GeC (R3m); DFT-HSE06; cell volume V (hexagonal axes, 168 atoms): 1992 Å³
Ga4As3P (P-43m); DFT-PBEsol; cell volume V: 175.9 Å³; number of formula units Z: 1
Tb2Mo2C3 (C2/m); DFT-r2SCAN; cell volume V (14 atoms): 209.2 Å³
Au4Zn3 (Im-3m); DFT-r2SCAN; unit cell volume (14 atoms): 237.3 Å³